ZrWC2 [P4/mmm]
functional: DFT (r2SCAN)
magnetic moment per formula unit: 0.00 μB

SrSm2Al2O7 [I4/mmm]
functional: DFT (r2SCAN)
remark: 4f moments left out
magnetic moment per formula unit: 0.00 μB